Computed values

formula; symmetry; system; functional; remark; result
MgGa3GeN5; C2221; (501) surface; r²SCAN; -; γ_surf 2.0 J m⁻²
SrPtO3; Cmcm; -; r²SCAN; -; conduction-band effective mass 1.50 m_0
BaTiAs2O8; C2/m; -; r²SCAN; -; E_form -2.3 eV/atom
Y2IrCu; Fm-3m; -; r²SCAN; -; "real part of the dielectric constant at a wavelength of 633 nm -1.9; imaginary part of the dielectric constant at a wavelength of 633 nm 9.5"
Cu2InAlSe4; I-4; mobile electrons; r2SCAN+SOC; The undoped crystal's own electrons and holes change the coefficient by 10 μV/K or more up to 10¹⁸ per cm³ at 900 K, and the second set's often at heavier doping and lower temperature too. Those values hang on the gap, and on giving electrons and holes the same relaxation time. r2SCAN usually makes a gap too narrow. HSE06 gives these bands a gap of 1.42 eV; "highest power factor normalised by the relaxation time at room temperature 1.2 ×10¹⁰ W/(m K² s); highest power factor normalised by the relaxation time at 600 K 3.4 ×10¹⁰ W/(m K² s); highest power factor normalised by the relaxation time at 900 K 6.4 ×10¹⁰ W/(m K² s)"
TaTiVSnS8; P2/m; -; r2SCAN+D3(BJ); -; "density ρ 4.481 g/cm^3; average nearest-neighbour interatomic distance 2.445 Å; unit-cell parameter a 6.061 Å; length of lattice vector b 3.460 Å; cell length c 11.57 Å; conventional unit-cell parameter β 90.38 degrees"
Mg3In2F8; C2/m; holes; r2SCAN+SOC; -; "Seebeck coefficient S at room temperature and doping concentration 1e+18 cm⁻³ 588 μV/K; Seebeck coefficient S at room temperature and doping concentration 1e+19 cm⁻³ 390 μV/K; Seebeck coefficient S at room temperature and doping concentration 1e+20 cm⁻³ 199 μV/K; Seebeck coefficient S at room temperature and doping concentration 1e+21 cm⁻³ 52 μV/K"
Pd2Bi; I4/mmm; -; r²SCAN; -; net magnetization 0.0 Bohr magnetons per atom
Ba4N2F; R-3m; -; r2SCAN+rVV10; -; "principal component of the electric field gradient at the nitrogen site 0.37 ×10²¹ V/m²; asymmetry parameter of the electric field gradient at N 0.00; magnitude of CQ(N) 0.184 MHz; highest-frequency N NQR line 0.138 MHz; principal component of the electric field gradient at the fluorine site -0.42 ×10²¹ V/m²; asymmetry parameter of the electric field gradient at F 0.00"
FeIr2Rh; Pmm2; neutral point defect V_Ir (next to 4 Fe, 6 Ir and 2 Rh), 32-atom cell, chemical potentials of the pure elements; GGA-PBEsol; not the ground state; E_form 2.3 eV
Hg2CdZnS4; I-42m; F on S's site; r2SCAN with HSE06 band edges; further charges may be stable; "transition level ε(+1/−1) measured from the VBM 1.31 eV; transition level ε(+1/−1) measured down from the CBM 0.05 eV"
Sr4Cu3Si; Pmm2; -; r²SCAN; -; "elastic stiffness C11 84.2 GPa; elastic stiffness C12 14.8 GPa; elastic stiffness C13 19.1 GPa; elastic stiffness C22 59.9 GPa; elastic stiffness C23 26.8 GPa; elastic stiffness C33 35.5 GPa"
ScAgGe; P-62m; mobile electrons; HSE06+SOC; -; "Seebeck coefficient S at T = 600 K and doping concentration 1e+18 cm⁻³ -9 μV/K; Seebeck coefficient S at T = 600 K and doping concentration 1e+19 cm⁻³ -9 μV/K; Seebeck coefficient S at T = 600 K and doping concentration 1e+20 cm⁻³ -14 μV/K; Seebeck coefficient S at T = 600 K and doping concentration 1e+21 cm⁻³ -23 μV/K"
KLiO; Pnma; -; r²SCAN; -; volume per atom 15 A^3/atom
Ca3O2(SO4); Cmc21; -; r²SCAN; -; "3p-projected electron count per S site in the occupied bands 1.2; centre of gravity of the occupied S 3p states with respect to the top of the valence band -8.53 eV; 2p-projected electron count per O site in the occupied bands 5.1; centre of gravity of the occupied O 2p states with respect to the top of the valence band -3.66 eV"
V3MoO6; R3; -; r2SCANh; -; "largest site-resolved magnetic moment 1.55 μB; saturation magnetization 0.00 T; energy of the lowest non-ferromagnetic order relative to the ferromagnetic state -93 meV per magnetic atom"